* NaZr$_{6}$Ni$_{3}$As$_{7}$ (P$\bar{6}$m2): DFT-r2SCAN unit cell volume (Z = 1) 316.7 Å³, volume per atom 18.63 Å³
* Mg$_{3}$CdZn$_{4}$O$_{8}$ (Pm): DFT-PBE unit cell volume 205.0 Å³, number of formula units Z 1